Computed values

rhombohedral Ba4MgIr3O12 (R-3m)
functional: DFT-r2SCAN
Ba 5d partial density of states at the Fermi level per eV per Ba atom: 0.11
Ir 5d partial density of states at the Fermi level per eV per Ir atom: 1.68
O 2p partial density of states at the Fermi level per eV per O atom: 0.38

cubic NbMo (Pm-3m)
functional: DFT-r2SCAN
Nb 4d partial density of states at the Fermi level per eV per Nb atom: 0.36
Mo 4d partial density of states at the Fermi level per eV per Mo atom: 0.52

tetragonal Ca2RhPt3Sb4 (P-4m2)
functional: DFT-r2SCAN
Ca 3d partial density of states at the Fermi level per eV per Ca atom: 0.35
Rh 4d partial density of states at the Fermi level per eV per Rh atom: 1.14
Pt 5d partial density of states at the Fermi level per eV per Pt atom: 0.37
Sb 5s partial density of states at the Fermi level per eV per Sb atom: 0.085
Sb 5p partial density of states at the Fermi level per eV per Sb atom: 0.47

tetragonal Ni2RhAl3 (P4/mmm)
functional: DFT-r2SCAN
Ni 3d partial density of states at the Fermi level per eV per Ni atom: 0.49
Rh 4d partial density of states at the Fermi level per eV per Rh atom: 0.31
Al 3p partial density of states at the Fermi level per eV per Al atom: 0.21

orthorhombic LaGd2Mg3CdIn2 (Amm2)
functional: DFT-r2SCAN
La 5d partial density of states at the Fermi level per eV per La atom: 0.67
La 4f partial density of states at the Fermi level per eV per La atom: 0.072
Gd 5d partial density of states at the Fermi level per eV per Gd atom: 0.66
Gd 4f partial density of states at the Fermi level per eV per Gd atom: 0.028
Cd 4d partial density of states at the Fermi level per eV per Cd atom: 0.004
In 5s partial density of states at the Fermi level per eV per In atom: 0.008

tetragonal SrV2As2 (I4/mmm)
functional: DFT-r2SCAN
Sr 4d partial density of states at the Fermi level per eV per Sr atom: 0.12
V 3d partial density of states at the Fermi level per eV per V atom: 0.78
As 4s partial density of states at the Fermi level per eV per As atom: 0.021
As 4p partial density of states at the Fermi level per eV per As atom: 0.14

monoclinic YPdAl11 (C2/m)
functional: DFT-r2SCAN
Y 4d partial density of states at the Fermi level per eV per Y atom: 0.74
Pd 4d partial density of states at the Fermi level per eV per Pd atom: 0.21
Al 3p partial density of states at the Fermi level per eV per Al atom: 0.25

orthorhombic Ti12SnSb3 (Pmmm)
functional: DFT-r2SCAN
Ti 3d partial density of states at the Fermi level per eV per Ti atom: 1.02
Sn 5s partial density of states at the Fermi level per eV per Sn atom: 0.011
Sn 5p partial density of states at the Fermi level per eV per Sn atom: 0.18
Sb 5s partial density of states at the Fermi level per eV per Sb atom: 0.007
Sb 5p partial density of states at the Fermi level per eV per Sb atom: 0.093

Pu3GeC (P63/mmc)
functional: DFT-r2SCAN
Pu 6d partial density of states at the Fermi level per eV per Pu atom: 0.13
Pu 5f partial density of states at the Fermi level per eV per Pu atom: 1.36
Ge 4s partial density of states at the Fermi level per eV per Ge atom: 0.012
Ge 4p partial density of states at the Fermi level per eV per Ge atom: 0.069
C 2p partial density of states at the Fermi level per eV per C atom: 0.064

orthorhombic thorium monosilicide (Pnma)
functional: DFT-r2SCAN
Th 6d partial density of states at the Fermi level per eV per Th atom: 0.56
Th 5f partial density of states at the Fermi level per eV per Th atom: 0.23
Si 3p partial density of states at the Fermi level per eV per Si atom: 0.21

Zr2TiPd4As4 (Pm)
functional: DFT-r2SCAN
Zr 4d partial density of states at the Fermi level per eV per Zr atom: 0.27
Ti 3d partial density of states at the Fermi level per eV per Ti atom: 0.34
Pd 4d partial density of states at the Fermi level per eV per Pd atom: 0.076
As 4s partial density of states at the Fermi level per eV per As atom: 0.004
As 4p partial density of states at the Fermi level per eV per As atom: 0.066

Nb4SnB2As (P-6m2)
functional: DFT-r2SCAN
Nb 4d partial density of states at the Fermi level per eV per Nb atom: 0.59
Sn 5s partial density of states at the Fermi level per eV per Sn atom: 0.027
Sn 5p partial density of states at the Fermi level per eV per Sn atom: 0.23
B 2p partial density of states at the Fermi level per eV per B atom: 0.063
As 4s partial density of states at the Fermi level per eV per As atom: 0.010
As 4p partial density of states at the Fermi level per eV per As atom: 0.071

VCrIr6 (P-6m2)
functional: DFT-r2SCAN
V 3d partial density of states at the Fermi level per eV per V atom: 0.46
Cr 3d partial density of states at the Fermi level per eV per Cr atom: 0.90
Ir 5d partial density of states at the Fermi level per eV per Ir atom: 0.48

orthorhombic V12Co3Ni (Pmmm)
functional: DFT-r2SCAN
V 3d partial density of states at the Fermi level per eV per V atom: 0.68
Co 3d partial density of states at the Fermi level per eV per Co atom: 0.59
Ni 3d partial density of states at the Fermi level per eV per Ni atom: 0.84

tetragonal YSc2GaO (P4/mmm)
functional: DFT-r2SCAN
Y 4d partial density of states at the Fermi level per eV per Y atom: 0.89
Sc 3d partial density of states at the Fermi level per eV per Sc atom: 1.04
Ga 4s partial density of states at the Fermi level per eV per Ga atom: 0.004
Ga 4p partial density of states at the Fermi level per eV per Ga atom: 0.077
O 2p partial density of states at the Fermi level per eV per O atom: 0.063

tetragonal ScTiO (P4/nmm)
functional: DFT-r2SCAN
Sc 3d partial density of states at the Fermi level per eV per Sc atom: 0.56
Ti 3d partial density of states at the Fermi level per eV per Ti atom: 1.11
O 2p partial density of states at the Fermi level per eV per O atom: 0.049